crystal  space group  case  functional  remark  result
rutile SnO2  -  Sb substituting for Sn paired with Nb substituting for Sn  r²SCAN  -  (2+/+) CTL above the VBM 2.01 eV
Sr2TaN3  C2/c, no. 15  vanadium substituting for Ta  r²SCAN with HSE06 band edges  further charges may be stable  (4+/+) CTL above the VBM 0.01 eV; (4+/+) CTL below the CBM 3.50 eV; (+/0) CTL above the VBM 0.19 eV; donor ionization energy (+/0) 3.32 eV; acceptor ionization energy (0/-) 3.04 eV; (0/-) CTL below the CBM 0.47 eV